Computed values

[r2SCAN+rVV10] Ag3HgGaTe4 (space group P-43m): net moment per formula unit = 0.00 μB
[r2SCAN+rVV10] ReTa (space group #221): net moment per formula unit = 0.00 μB
[HSE06] Fe7Pd (space group I4/mmm) (remark: doubtful: it relaxed to a cell whose proportions differ from the given one's by over 8%; another spin order may be lower): net moment per formula unit = 22.13 μB
[LDA] Pd3NiRu4Si4 (space group #121): net moment per formula unit = 0.00 μB
[r2SCAN] Pd8Te (space group #139): net moment per formula unit = 0.00 μB
[PBEsol] Be3Ir2Ca (space group #191): net moment per formula unit = 0.00 μB
[r2SCAN] YCo2Si (space group Cmcm): net moment per formula unit = 0.00 μB
[r2SCAN] La5CS4 (space group I4/m): net moment per formula unit = 0.00 μB
[rev-vdW-DF2] AlI5 (space group #193): net moment per formula unit = 0.00 μB
[r2SCAN+rVV10] FeAgCs2Br6 (space group #166): net moment per formula unit = 0.00 μB
[HSE06+D3(BJ)-ATM] VO2 (space group #14): net moment per formula unit = 1.00 μB
[r2SCAN] CaSiSbP (space group #24): net moment per formula unit = 0.00 μB
[r2SCAN+U] FeSn3P6O24 (space group #146): net moment per formula unit = 8.00 μB
[r2SCAN] ScNi6O8 (space group #225): net moment per formula unit = 1.00 μB
[r2SCAN+U+rVV10] CsCaMnCl5 (space group C2/c): net moment per formula unit = 5.00 μB
[HSE06] Ca2ZnSeS2 (space group Cmc21): net moment per formula unit = 0.00 μB
[HSE06] CdCu2GeSe3S (space group #8): net moment per formula unit = 0.00 μB
[PBE] anatase-type ZrO2: net moment per formula unit = 0.00 μB
[PBEsol] K2FeRuO6 (space group R3m) (remark: another spin order may be lower): net moment per formula unit = 1.28 μB
[r2SCAN] Al3Ni2U (space group #191) (remark: not the ground state): net moment per formula unit = 2.20 μB
[PBEsol] FeScO3 (space group #99) (remark: not the ground state): net moment per formula unit = 4.71 μB
[r2SCAN+rVV10] Pd5Te4 (space group #123): net moment per formula unit = 0.00 μB
[r2SCAN+rVV10] Nb2Te2S (space group P21/m): net moment per formula unit = 0.00 μB
[r2SCAN] EuClF (space group P4/nmm): net moment per formula unit = 7.00 μB
[r2SCAN+U] VFeSi2O6 (space group #15): net moment per formula unit = 0.00 μB
[r2SCAN] Th4PtTe4 (space group #124): net moment per formula unit = 0.00 μB
[r2SCAN] Ti5MgO11 (space group #62): net moment per formula unit = 0.00 μB
[r2SCAN] MnP-type FeAs: net moment per formula unit = 0.00 μB
[r2SCAN] MgMoO4 (space group I41/amd): net moment per formula unit = 0.00 μB
[r2SCAN] Tl2MoO4 (space group C2): net moment per formula unit = 0.00 μB
[r2SCAN] Ga2ZnNb (space group #119): net moment per formula unit = 0.00 μB
[PBEsol] Mn2Fe5Pd3 (space group P2/m) (remark: doubtful; another spin order may be lower): net moment per formula unit = 9.17 μB